{"formula": "Ba2LaRh", "sg": "R3m, #160", "xc": "r²SCAN", "R(450 nm) [%]": 44, "R(550 nm) [%]": 44, "R(633 nm) [%]": 46, "R(650 nm) [%]": 46}
{"formula": "Mg2InSbN4", "sg": "Pmn2_1, #31", "xc": "r²SCAN", "In 5s orbital occupancy per atom": 0.8, "band center ε_5s − E_VBM of occupied In states [eV]": -5.94, "In 5p orbital occupancy per atom": 1.0, "band center ε_5p − E_VBM of occupied In states [eV]": -2.58, "Sb 5s orbital occupancy per atom": 1.1, "band center ε_5s − E_VBM of occupied Sb states [eV]": -10.21}
{"formula": "AlSiSe", "sg": "R-3m, #166", "xc": "r²SCAN and r²SCAN+rVV10", "highest polar longitudinal optical phonon frequency [cm^-1]": 459}
{"formula": "Rb3Nd2SmO6", "sg": "C2/m, #12", "xc": "r²SCAN", "E_form [eV per atom]": -2.81}
{"formula": "BaSrYNbO6", "sg": "P-1", "xc": "r²SCAN", "effective hole mass 8° away from the [110] direction [mₑ]": 3.2, "hole effective mass at 8 degrees from the crystallographic c direction [mₑ]": 4.1, "effective hole mass 3° away from the [1−10] direction [mₑ]": 8.8}
{"formula": "spinel MgZr2S4", "xc": "r²SCAN", "magnetic moment [μB per atom]": 0.00}
{"formula": "hexagonal La2O3", "sg": "P-3m1", "case": "Si on La's site next to Si on La's site", "xc": "r²SCAN", "triple donor level (3+/2+) above Ev [eV]": 0.03, "transition level (2+/0) above Ev [eV]": 3.55}
{"formula": "KMnCl2F", "sg": "P4/mmm", "xc": "r²SCAN+U shifted to the HSE06 gap", "long-wavelength limit of the optical refractive index n∞": 1.66, "high-frequency dielectric constant ε∞": 2.76, "n(589 nm)": 1.68, "Δn (long-wavelength limit)": 0.084, "birefringence Δn at 589 nm": 0.092, "reciprocal dispersive power": 45}
{"formula": "BeZnGe2N4", "sg": "Aem2, #39", "xc": "PBEsol", "remark": "doubtful: it relaxed to a cell whose proportions differ from the given one's by over 8%", "energy relative to the I-4 ordering [meV/atom]": 50.36}
{"formula": "Fm-3m KF(100) on I4/mmm K2HgO2(001)", "xc": "r²SCAN+rVV10 with HSE06 band edges", "Ev(KF) - Ev(K2HgO2) [eV]": -2.98, "Ec(KF) - Ec(K2HgO2) [eV]": 2.13}
{"formula": "NaAc2InTe4", "sg": "P2/m, #10", "xc": "r²SCAN+rVV10 shifted to the HSE06 gap", "calculated onset–gap separation (E_onset − E_gap) [eV]": 0.94, "lowest photon energy with direct absorption coefficient α_dir ≥ 10 μm⁻¹ [eV]": 3.03, "direct contribution to the absorption coefficient at 589 nm [per μm]": 1.6, "ideal PCE at 0.5 μm absorber thickness (direct transitions only) [%]": 11.1}
{"formula": "Y2NiIn8", "sg": "P4/mmm", "xc": "r²SCAN", "In 5p orbital occupancy per atom": 2.0, "occupied In 5p band centre relative to EF [eV]": -3.37}